Calculated properties

* GeSb4S7 (P21/m, No. 11), nickel incorporated on the germanium sublattice: r2SCAN+rVV10 with HSE06 band edges (remark: further charges may be stable) unpaired electron count at charge 0 2, unpaired electron count at charge -1 1, unpaired electron count at charge -2 0.00